Task: estimate the r2SCAN, quasi-harmonic to first order, at constant pressure, with the electrons' part, if any result for 2H-CuScO2 in P63/mmc.
Answer: heat capacity at constant pressure at 300 K by r2SCAN 78.8 J/(mol K)

Q: What does r2SCAN, quasi-harmonic to first order, at constant pressure, with the electrons' part, if any give for Be2GeO4 in I-42d?
A: The heat capacity at constant pressure at 300 K by r2SCAN is 105.7 J/(mol K).